Task: estimate the r2SCAN+rVV10 result for AgIn3As2Te2 (P-4m2, #115).
Answer: barycentre of the filled part of the Te 5p band referenced to the Fermi energy -2.74 eV

Q: What does DFT-HSE06 give for ScNbO4 (C2/m)?
A: The mean atomic volume is 13.6 Å³/atom.

Q: What does PET-OMAD-S (machine-learned potential) give for In2Ga2AsSbP2 (Pm, #6) (under 0.5 GPa)?
A: The lowest zone-center optical phonon frequency (negative if imaginary) is 41.82 cm⁻¹.

Task: estimate the DFT-r2SCAN result for Hf4AuGaC2 (P-6m2, #187).
Answer: mean atomic volume 16.3 Å³/atom

Task: estimate the DFT-r2SCAN result for CrSi2O5 (Pnma).
Answer: bulk modulus B 12 GPa

Task: estimate the DFT-r2SCAN result for the (12-32) face of LiLa2Mg16 (R3m, #160).
Answer: E_surf 0.87 J/m²

Task: estimate the r2SCANh result for TiPoO4 (Cmc21, #36).
Answer: mean atomic volume 12.6 Å³/atom

Q: What does DFT-r2SCAN give for Sr2RhIrZn6 (R-3m, #166)?
A: The shear modulus is 18.9 GPa, the elastic modulus is 52.1 GPa, the Poisson's ratio ν is 0.37, the density ρ is 6.73 g/cc, the B is 68.8 GPa and the universal anisotropy index A^U is 16.